Simulation summary

compound  symmetry  system  theory  result  measured
zabuyelite (lithium carbonate)  -  -  LDA  static relative permittivity 5.5  static permittivity 4.9 (291 K, at 0.2 MHz)
cubic Ca4Al6PoO12  I-43m  -  HSE06  calculated minimum vertical gap between the valence and conduction bands 3.69 eV; calculated electronic band gap Eg with SOC included 3.13 eV; calculated direct band gap with SOC 3.13 eV  -
monoclinic Sc6AsS5  C2/m  -  r²SCAN  formation enthalpy -2.03 eV/atom  -
orthorhombic Al3AsSb2  Imm2  at 3 GPa  PBEsol  calculated min. direct gap 0.951 eV  -
rhombohedral SrMgSbI  R-3m  -  r²SCAN+rVV10  effective mass of holes in the a–b plane 0.70 m_0  -
tetragonal In4GeSb2Te  I-42m  -  r²SCAN  formation enthalpy -0.24 eV/atom  -
rhombohedral CeRuH6  R-3m  -  HSE06  calculated band gap 1.62 eV  -
orthorhombic TaV3Ir2Co4  Pmc21  -  SevenNet-0 (machine-learned potential)  volume per atom 13.1 Å³/atom  -
monoclinic CsPHSe3  C2/m  -  HSE06  calculated band gap 2.11 eV  -
SrCa2O3  P-3m1  -  HSE06  calculated min. direct gap 5.281 eV  -
hexagonal BaPuN2  P63/mmc  -  r²SCAN  spectral position of the reflectivity minimum 550 nm; dip reflectance 26 %  -
orthorhombic SnPb3C2Ge2  Pmm2  +0.8% biaxial strain in the (001) plane  HSE06  volume per atom 24.1 Å³/atom  -